Calculated properties

| Formula | Symmetry | System | Functional | Remark | Result | lab value |
|---|---|---|---|---|---|---|
| BaGaGe | P6$_3$/mmc | - | r2SCAN | - | electrons per atom (filled shells, Ba 5p) 6.0; band centre from the Fermi level (filled shells, Ba 5p) -13.83 eV; electrons per atom (filled shells, Ga 4s) 1.2; band centre from the Fermi level (filled shells, Ga 4s) -6.80 eV; electrons per atom (filled shells, Ga 4p) 2.5; band centre from the Fermi level (filled shells, Ga 4p) -3.04 eV | - |
| Mg3PN | P4/mbm | - | r2SCAN + spin-orbit coupling | - | undoped Seebeck coefficient (900 K) -443 μV/K | - |
| Bi$_2$In | P6/mmm | +0.8% uniaxial strain along [1-100] | PBEsol | - | volume 29.9 Å³/atom | - |
| (11$\bar{2}$0)-oriented As$_2$HfNi$_2$ surface | P$\bar{3}$m1 | 7.9 Å film | PBEsol | - | calculated band gap 0.00 eV | - |
| Pd$_2$Te$_3$ | P$\bar{3}$m1 | - | r2SCAN+rVV10 | - | mean on site force constant (Pd) 107 N/m; mean on site force constant (Te) 89 N/m | - |
| AuBaMg | P$\bar{6}$2m | +3% uniaxial strain along [11-20] | PBEsol | doubtful: the cells may differ in a second way, such as a distortion that only some of them made, so their differences needn't come from the stated change | density of states within about 0.2 eV of the Fermi level 0.755 states/eV per atom | - |
| vanadium dioxide | Pmma | - | r2SCAN+U | has imaginary modes; without LO-TO splitting | highest zone-center phonon 819 cm-1 | VO2 (low-temperature phase, P21/c): highest zone-centre phonon = 710 cm⁻¹ (infrared-active, E perpendicular to a_m, infrared spectroscopy) |
| C$_{12}$H$_{12}$F$_6$N$_2$O$_4$Si | P2$_1$/c | - | r2SCAN+rVV10 | - | electrons per atom (filled shells, N 2p) 3.5; band centre from the valence band top (filled shells, N 2p) -5.94 eV; electrons per atom (filled shells, H 1s) 0.6; band centre from the valence band top (filled shells, H 1s) -5.64 eV; electrons per atom (filled shells, Si 3p) 0.6; band centre from the valence band top (filled shells, Si 3p) -4.66 eV | - |